DFT results

formula & space group & theory & result \\
\hline
MgLaAu2Zn2 & P-3m1 & SCAN+rVV10 & unit cell volume 119.1 Å³; number of formula units Z 1 \\
SrCaNCl & R3m & mBEEF & unit cell volume (hexagonal axes, Z = 3) 258.0 Å³ \\
Hf2ZrTiO8 & R3m & DFT (PBE) & unit cell volume (hexagonal axes) 384.1 Å³; number of atoms in the cell 36; volume per atom 10.67 Å³ \\
In2GaAlAs4 & P-4m2 & DFT (PBEsol) & unit cell volume 202.5 Å³; number of formula units Z 1 \\
CaCdSe$_{2}$ & P4/nmm & HSEsol & unit cell volume 190.3 Å³; number of formula units Z 2 \\
Cd2MnUO6 & C2/c & r2SCAN+U & unit cell volume (40 atoms) 568.8 Å³; volume per atom 14.22 Å³ \\
C7H5NTe5 & P-1 & r2SCAN+D3(BJ) & unit cell volume 614.4 Å³; number of formula units Z 2; volume per atom 17.07 Å³ \\
LaLiCu$_{2}$Ni$_{2}$ & P-3m1 & DFT (r2SCAN) & unit cell volume (Z = 1) 94.16 Å³; volume per atom 15.69 Å³ \\
CuNi$_{3}$O$_{6}$ & R3 & DFT (r2SCAN) & unit cell volume (hexagonal axes, 30 atoms) 270.6 Å³ \\
Ca$_{2}$MgTl$_{4}$Al$_{2}$ & C2/m & DFT (LDA) & unit cell volume 429.6 Å³; number of atoms in the cell 18; volume per atom 23.87 Å³ \\
MgGa$_{2}$GeN$_{4}$ & I-4 & DFT (r2SCAN) & unit cell volume (16 atoms) 184.7 Å³ \\
PdCuIn$_{2}$ & P-3m1 & MACE-MPA-0 (machine-learned potential) & unit cell volume (4 atoms) 80.98 Å³; volume per atom 20.25 Å³ \\
Si2O(BO3)2 & Pnn2 & r2SCAN+rVV10 & unit cell volume 269.7 Å³; number of atoms in the cell 22 \\
ordered GaTe$_{0.5}$Se$_{0.5}$ & P6$_{3}$mc & PET-MAD-S 1.6+D3(BJ) (machine-learned potential) & unit cell volume (8 atoms) 217.8 Å³; volume per atom 27.22 Å³ \\
Ca$_{3}$Ag$_{3}$BiP$_{2}$ & P-6 & DFT (LDA) & unit cell volume (9 atoms) 185.0 Å³; volume per atom 20.55 Å³ \\
Al$_{6}$Se$_{7}$ & P2$_{1}$/m & DFT (PBE) & unit cell volume (Z = 2) 564.3 Å³ \\
TiNbC2 & P4/mmm & DFT (LDA) & unit cell volume (4 atoms) 41.33 Å³ \\
RbNaS & F-43m & PET-MAD-S 1.6 (machine-learned potential) & unit cell volume (12 atoms) 386.4 Å³ \\
CdHg$_{3}$STe$_{3}$ & R3m & DFT (r2SCAN) & unit cell volume (hexagonal axes) 788.9 Å³; number of atoms in the cell 24 \\
BaSrNiMoO$_{6}$ & F-43m & DFT (PBEsol) & unit cell volume (Z = 4) 493.0 Å³; volume per atom 12.32 Å³ \\
LuRh$_{4}$Zn$_{3}$ & Cmmm & DFT (PBE) & unit cell volume 239.7 Å³; number of atoms in the cell 16 \\
Mo$_{3}$Pt$_{5}$ & Pbam & DFT (PBEsol) & unit cell volume (Z = 2) 239.5 Å³ \\
rock-salt tungsten carbide & - & DFT (PBE) & unit cell volume 83.28 Å³; number of atoms in the cell 8 \\
BaLu2Hf & P-6m2 & PET-MAD-S 1.6 (machine-learned potential) & unit cell volume 121.3 Å³; number of formula units Z 1; volume per atom 30.31 Å³ \\